DFT results

Cd₄ZnTe₅ (space group I4̄m2, #119)
functional: LDA
energy of formation: -0.36 eV per atom

Sr₃B₆O₁₁F₂ (space group P2₁, #4)
functional: r2SCAN
remark: without LO-TO splitting
top optical phonon: 1446 cm⁻¹

Cm(HF)(BF4)2F (space group P21/m)
functional: r2SCAN
energy of formation: -3.22 eV per atom

MoN₂ (space group P6̄m2, #187)
functional: HSE06
net moment: 0.00 μB per atom